Simulation summary

We ran GGA-PBEsol on a (010) film of ScHfAu4 (about 9 Å thick ({100} on the underlying tetragonal axes), with Pt for the outermost Au) and found that its density of states within about 0.2 eV of the Fermi level is 0.646 states/eV per atom.
We ran OFR2 on Fe3Al2 [Fdd2] (remark: doubtful: the average over energy may be far from the value at the Fermi level itself, and can even change the other way) and found that its density of states within about 0.2 eV of the Fermi level is 0.647 states/eV per atom.